Computed values

- HfV4S8 (P63/mmc): r²SCAN vibrational contribution to the entropy at 50 K 17 J/(mol K), vibrational contribution to the entropy at 100 K 69 J/(mol K), vibrational contribution to the entropy at 200 K 196 J/(mol K), vibrational contribution to the entropy at 298 K 300 J/(mol K), vibrational contribution to the entropy at 600 K 510 J/(mol K), vibrational contribution to the entropy at 1000 K 671 J/(mol K)
- ZnLiNa$_3$TeO$_6$ (C2, monoclinic): r²SCAN vibrational contribution to the entropy at 50 K 10 J/(mol K), vibrational contribution to the entropy at 100 K 48 J/(mol K), vibrational contribution to the entropy at 200 K 146 J/(mol K), vibrational contribution to the entropy at 298 K 232 J/(mol K), vibrational contribution to the entropy at 600 K 415 J/(mol K), vibrational contribution to the entropy at 1000 K 562 J/(mol K)